Zn<sub>3</sub>CoCa in Cmcm, No. 63 was studied in r2SCAN, where its average net Bader charge per Ca atom equals 1.34 e, its average net Bader charge per Co atom equals -0.36 e and its average net Bader charge per Zn atom equals -0.33 e.
CuRh<sub>3</sub>La<sub>2</sub>Ge<sub>4</sub> in P-4m2, No. 115 was studied in r2SCAN, where its average net Bader charge per La atom equals 1.59 e, its average net Bader charge per Rh atom equals -0.88 e, its average net Bader charge per Cu atom equals -0.13 e and its average net Bader charge per Ge atom equals -0.10 e.